Task: estimate the DFT (r2SCAN) result for Br5ClGeRb2 (I4mm) (remark: doubtful).
Answer: hole effective mass mh* harmonically averaged over directions 1.138 m0